{"formula": "Ni15O28", "sg": "P1", "xc": "r2SCAN+U", "bulk modulus K [GPa]": 70}
{"formula": "SrPbSb2O4Cl2", "sg": "Amm2", "xc": "GGA-PBEsol", "bulk modulus K [GPa]": 55}
{"formula": "SnGaZn2Sr", "sg": "I4mm", "xc": "r²SCAN", "bulk modulus K [GPa]": 56}
{"formula": "In2Cu2SeS3", "sg": "C2", "xc": "r²SCAN", "bulk modulus K [GPa]": 70}
{"formula": "Sc2CuPd", "sg": "Fm-3m", "xc": "GGA-PBEsol", "bulk modulus K [GPa]": 111}
{"formula": "PtSi3As2", "sg": "P1", "xc": "r²SCAN", "bulk modulus K [GPa]": 117}
{"formula": "MnCaF6", "sg": "R-3", "xc": "r2SCAN+U", "bulk modulus K [GPa]": 16}
{"formula": "CdI2-type SiS2", "sg": "P-3m1", "xc": "r2SCAN+D3(BJ)", "bulk modulus K [GPa]": 48}
{"formula": "Ti3Hf2N4", "sg": "P-3m1", "xc": "r²SCAN", "bulk modulus K [GPa]": 242}
{"formula": "L10 AuFe", "xc": "r²SCAN", "bulk modulus K [GPa]": 159}
{"formula": "CdAg2GeS4", "sg": "Pna2_1", "xc": "r²SCAN", "bulk modulus K [GPa]": 59}
{"formula": "Nb4GeC2Sb", "sg": "P-6m2", "xc": "r²SCAN", "bulk modulus K [GPa]": 191}
{"formula": "Rh6La2Sb", "sg": "C2/m", "xc": "r²SCAN", "bulk modulus K [GPa]": 144}
{"formula": "Sr2IrBe", "sg": "R3m", "xc": "r²SCAN", "bulk modulus K [GPa]": 28}
{"formula": "Ag2Mg10Sr", "sg": "Fmmm", "xc": "r²SCAN", "bulk modulus K [GPa]": 42}
{"formula": "InScY6", "sg": "P4/mmm", "xc": "r²SCAN", "bulk modulus K [GPa]": 46}
{"formula": "Ir7Ni", "sg": "Fm-3m", "xc": "r²SCAN", "bulk modulus K [GPa]": 351}
{"formula": "Al3Co2Fe", "sg": "P4/mmm", "xc": "r²SCAN", "bulk modulus K [GPa]": 159}
{"formula": "PdSbTe4", "sg": "P2/m", "xc": "r2SCAN+rVV10", "bulk modulus K [GPa]": 51}
{"formula": "Sn4Ni3", "sg": "C2/m", "xc": "r²SCAN", "bulk modulus K [GPa]": 113}
{"formula": "HoTlS2", "sg": "R-3m", "xc": "r2SCAN+rVV10", "bulk modulus K [GPa]": 54}
{"formula": "La2CrO2Se2", "sg": "P-1", "xc": "r²SCAN", "bulk modulus K [GPa]": 77}
{"formula": "AgHf4N2S", "sg": "P-6m2", "xc": "GGA-PBEsol", "bulk modulus K [GPa]": 180}
{"formula": "Ga2RuLi", "sg": "Fm-3m", "xc": "r²SCAN", "bulk modulus K [GPa]": 132}
{"formula": "Rh6ZrY5", "sg": "Immm", "xc": "r²SCAN", "bulk modulus K [GPa]": 124}
{"formula": "Zn2Au3Mn", "sg": "P4/mmm", "xc": "r²SCAN", "bulk modulus K [GPa]": 130}
{"formula": "wurtzite ZnO", "sg": "P63mc", "xc": "revPBE+D3", "bulk modulus K [GPa]": 133, "experiment": "bulk modulus = 141.4 GPa"}
{"formula": "Zn5BeSe2Te4", "sg": "P3m1", "xc": "PET-MAD-S 1.6 (machine-learned potential)", "bulk modulus K [GPa]": 52}
{"formula": "GaZnMg5", "sg": "P4/mmm", "xc": "r²SCAN", "bulk modulus K [GPa]": 44}
{"formula": "TiTa4B6", "sg": "Cmmm", "xc": "r²SCAN", "bulk modulus K [GPa]": 292}
{"formula": "PtNiSc2", "sg": "P4/mmm", "xc": "r²SCAN", "bulk modulus K [GPa]": 134}
{"formula": "Ni2Li3SbO6", "sg": "Fddd", "xc": "r2SCAN+U", "bulk modulus K [GPa]": 126}